Computed values

Crystal & Symmetry & Theory & Result \\
\hline
Ag$_{6}$SiF$_{12}$ & R$\bar{3}$, #148 & r²SCAN & energy above the convex hull 9 meV/atom; cohesive energy per atom 3.53 eV atom⁻¹; DOS at the Fermi level 0.40 per eV per atom; bare Sommerfeld coefficient 18.1 mJ/(mol K²); ρ 5.49 g/cc \\
Ba$_{2}$Pt$_{6}$AlSi & R$\bar{3}$m, #166 & r²SCAN & energy above the convex hull 61 meV/atom; cohesive energy per atom 5.54 eV atom⁻¹; DOS at the Fermi level 0.58 per eV per atom; bare Sommerfeld coefficient 13.8 mJ/(mol K²); ρ 11.66 g/cc; ΔE$_{f}$ with SOC -0.864 eV atom⁻¹ \\
Ba13Y6F43 & R3 & r²SCAN & energy above the convex hull 31 meV/atom; cohesive energy per atom 5.71 eV atom⁻¹; DOS at the Fermi level 0.20 per eV per atom; bare Sommerfeld coefficient 29.1 mJ/(mol K²); ρ 5.13 g/cc \\
Ca$_{2}$Ni$_{2}$Au & Immm, #71 & r²SCAN & energy above the convex hull 85 meV/atom; cohesive energy per atom 3.72 eV atom⁻¹; DOS at the Fermi level 0.45 per eV per atom; bare Sommerfeld coefficient 5.35 mJ/(mol K²); ρ 6.82 g/cc; ΔE$_{f}$ with SOC -0.351 eV atom⁻¹ \\
Ti$_{2}$CAs & R3m, #160 & r²SCAN & energy above the convex hull 78 meV/atom; cohesive energy per atom 5.91 eV atom⁻¹; DOS at the Fermi level 0.65 per eV per atom; bare Sommerfeld coefficient 6.12 mJ/(mol K²); ρ 5.72 g/cc \\
BaRhBi & C2/m & r2SCAN+rVV10 & energy above the convex hull 52 meV/atom; cohesive energy per atom 4.22 eV atom⁻¹; DOS at the Fermi level 0.38 per eV per atom; bare Sommerfeld coefficient 2.73 mJ/(mol K²); ρ 8.43 g/cc; ΔE$_{f}$ with SOC -0.675 eV atom⁻¹ \\
CaPdIn$_{3}$ & Pnma, #62 & r²SCAN & energy above the convex hull 37 meV/atom; cohesive energy per atom 3.25 eV atom⁻¹; DOS at the Fermi level 0.33 per eV per atom; bare Sommerfeld coefficient 3.85 mJ/(mol K²); ρ 6.89 g/cc \\
Hf$_{4}$Pd$_{7}$Ga$_{6}$ & Im$\bar{3}$m, #229 & r²SCAN & energy above the convex hull 55 meV/atom; cohesive energy per atom 4.87 eV atom⁻¹; DOS at the Fermi level 0.48 per eV per atom; bare Sommerfeld coefficient 19.2 mJ/(mol K²); ρ 11.21 g/cc; ΔE$_{f}$ with SOC -0.678 eV atom⁻¹ \\
YZrSb & I4/mmm, #139 & r2SCAN+rVV10 & energy above the convex hull 14 meV/atom; cohesive energy per atom 5.33 eV atom⁻¹; DOS at the Fermi level 0.93 per eV per atom; bare Sommerfeld coefficient 6.57 mJ/(mol K²); ρ 6.65 g/cc; ΔE$_{f}$ with SOC -0.958 eV atom⁻¹ \\
CaIr$_{2}$Ge$_{2}$ & P4/nmm, #129 & r²SCAN & energy above the convex hull 41 meV/atom; cohesive energy per atom 5.51 eV atom⁻¹; DOS at the Fermi level 0.40 per eV per atom; bare Sommerfeld coefficient 4.70 mJ/(mol K²); ρ 10.53 g/cc; ΔE$_{f}$ with SOC -0.678 eV atom⁻¹ \\
Ce$_{2}$SbBr$_{2}$ & P$\bar{3}$m1, #164 & r2SCAN+rVV10 & energy above the convex hull 6 meV/atom; cohesive energy per atom 4.63 eV atom⁻¹; DOS at the Fermi level 0.73 per eV per atom; bare Sommerfeld coefficient 8.65 mJ/(mol K²); ρ 5.48 g/cc; ΔE$_{f}$ with SOC -1.680 eV atom⁻¹ \\
Ag$_{4}$Au$_{3}$Zn & C2/m, #12 & r²SCAN & energy above the convex hull 47 meV/atom; cohesive energy per atom 2.97 eV atom⁻¹; DOS at the Fermi level 0.26 per eV per atom; bare Sommerfeld coefficient 4.96 mJ/(mol K²); ρ 13.3 g/cc; ΔE$_{f}$ with SOC -0.065 eV atom⁻¹ \\